Calculated properties

With PBE, we obtain for LuSF (space group P63/mmc) a cell volume V (12 atoms) of 228.4 Å³.
With r2SCAN+rVV10, we obtain for BaGaBi2 intermetallic (space group I4/mmm, no. 139) a cell volume V of 523.5 Å³, a number of atoms in the cell of 16 and a volume per atom of 32.72 Å³.
With HSE06, we obtain for the barium osmium oxide BaOs2O6 (space group P-31m, no. 162) a cell volume V of 136.6 Å³ and a number of atoms in the cell of 9.
Calculations on InGa5N6 (space group Cm) with PBEsol yield a cell volume V of 287.9 Å³ and a number of formula units Z of 2.
Calculations on PtPdTe2S2 (space group P2/m, no. 10) with PBEsol yield a cell volume V (6 atoms) of 126.1 Å³.
Calculations on the potassium indium oxide KInO2 (space group P63/mmc, no. 194) with SevenNet-0 (machine-learned potential) yield a cell volume V of 121.0 Å³ and a number of atoms in the cell of 8.
Calculations on the lithium cobalt copper boride Li2Co3CuB (space group Fd-3m, no. 227) with PBE yield a cell volume V (112 atoms) of 1150 Å³ and a volume per atom of 10.27 Å³.
Calculations on the cesium copper chloride Cs2CuCl4 (space group Pnma, no. 62) with r2SCAN+rVV10 yield a cell volume V of 884.0 Å³ and a number of atoms in the cell of 28.
Calculations on the barium aluminum germanide BaAl3Ge (space group I4mm, no. 107) with r2SCAN yield a cell volume V (Z = 2) of 230.5 Å³ and a volume per atom of 23.05 Å³.
With PBEsol, we obtain for the strontium palladium hydride SrPdH6 (space group R-3m, no. 166) a cell volume V (hexagonal axes) of 236.9 Å³ and a number of formula units Z of 3.
With OFR2, we obtain for CoNi2Ga3 intermetallic (space group P4/mmm, no. 123) a cell volume V of 69.85 Å³ and a number of formula units Z of 1.
With PET-OMat-S (machine-learned potential), we obtain for GaAl6P7 (space group R3m) a cell volume V (hexagonal axes, Z = 3) of 877.1 Å³ and a volume per atom of 20.88 Å³.
Calculations on the francium strontium bismuth arsenide Fr2Sr2BiAs (space group P21/m, no. 11) with r2SCAN+rVV10 yield a cell volume V (Z = 2) of 504.4 Å³.
With r2SCAN+U, we obtain for MnFeV2O8 (space group P1) a cell volume V of 120.1 Å³ and a number of atoms in the cell of 12.
Calculations on Ta6AlSi (space group Pm-3) with PBEsol yield a cell volume V of 133.4 Å³, a number of formula units Z of 1 and a volume per atom of 16.68 Å³.
Calculations on FePd intermetallic (space group Pm-3m, no. 221) with PBE (remark: not the ground state) yield a cell volume V of 28.33 Å³, a number of atoms in the cell of 2 and a volume per atom of 14.17 Å³.
With GAM, we obtain for the cadmium mercury selenide Cd2HgSe3 (space group Cc, no. 9) a cell volume V of 766.8 Å³ and a number of formula units Z of 4.
Calculations on Y4AgHg2In intermetallic (space group R-3m, no. 166) with MACE-MPA-0 (machine-learned potential) yield a cell volume V (hexagonal axes) of 616.9 Å³, a number of atoms in the cell of 24 and a volume per atom of 25.71 Å³.
With r2SCAN, we obtain for SmRhIn intermetallic (space group P-62m, no. 189) a cell volume V of 196.2 Å³ and a number of atoms in the cell of 9.
With PBEsol, we obtain for IrNi2Sn (space group P4/mmm) a cell volume V (Z = 1) of 54.02 Å³.
With MACE-MPA-0 (machine-learned potential), we obtain for ordered Sn0.25Si0.75O2 (space group Fmm2, no. 42) a cell volume V of 970.3 Å³ and a number of atoms in the cell of 48.
With PET-MAD-S 1.6+D3(BJ) (machine-learned potential), we obtain for the indium sulfide InS (space group R3m, no. 160) a cell volume V (hexagonal axes) of 314.3 Å³ and a number of atoms in the cell of 12.
Calculations on TaRu2Al intermetallic (space group I-4m2, no. 119) with LDA yield a cell volume V (8 atoms) of 113.7 Å³ and a volume per atom of 14.21 Å³.
Calculations on Cr8O21 (space group P-1) with r2SCAN+U yield a cell volume V (29 atoms) of 406.0 Å³.
With r2SCAN, we obtain for MnGa4 (space group Im-3m) a cell volume V (10 atoms) of 173.0 Å³ and a volume per atom of 17.30 Å³.
With HSE06, we obtain for Sn4C5 (space group I4/m) a cell volume V (18 atoms) of 256.6 Å³.
Calculations on Cs3Pt2 intermetallic (space group R-3, no. 148) with r2SCAN+rVV10 yield a cell volume V (hexagonal axes, Z = 9) of 1769 Å³.
Calculations on LaCu2BS4 (space group I-42m) with r2SCAN yield a cell volume V (16 atoms) of 278.7 Å³.
Calculations on the silver copper aluminum selenide AgCuAl2Se4 (space group I-42m, no. 121) with PET-OMat-S+D3(BJ) (machine-learned potential) yield a cell volume V (Z = 2) of 363.0 Å³.
With PBEsol, we obtain for the calcium mercury antimonide CaHgSb (space group P-62m, no. 189) a cell volume V of 243.9 Å³, a number of formula units Z of 3 and a volume per atom of 27.10 Å³.
With WC, we obtain for TiCrC (space group R3m) a cell volume V (hexagonal axes, 9 atoms) of 99.90 Å³.
With PET-MAD-S 1.6 (machine-learned potential), we obtain for Ca4Zn3Sn intermetallic (space group R-3m, no. 166) a cell volume V (hexagonal axes, Z = 3) of 611.8 Å³ and a volume per atom of 25.49 Å³.